Compound & Symmetry & Theory & Result \\
\hline
Zr$_{4}$TiGa$_{3}$ & Pmm2 & DFT (r2SCAN) & absorption cross section per particle volume (C$_{abs}$/V) for a small sphere immersed in water, 400 to 700 nm 16 μm²/μm³; absorption cross section per particle volume (C$_{abs}$/V) for a small sphere immersed in water, 700 to 1350 nm 5.0 μm²/μm³ \\
interface of GaSb with Al$_{0.25}$Ga$_{0.75}$P$_{0.25}$Sb$_{0.75}$, strained to GaAs$_{0.1875}$Sb$_{0.8125}$ (001) & - & HSE06+SOC & conduction band discontinuity ΔE$_{c}$ (positive if higher in Al$_{0.25}$Ga$_{0.75}$P$_{0.25}$Sb$_{0.75}$) 0.046 eV; valence band discontinuity ΔE$_{v}$ (positive if higher in GaSb) 0.301 eV; computed energy gap of GaSb 0.662 eV; computed energy gap of Al$_{0.25}$Ga$_{0.75}$P$_{0.25}$Sb$_{0.75}$ 1.009 eV \\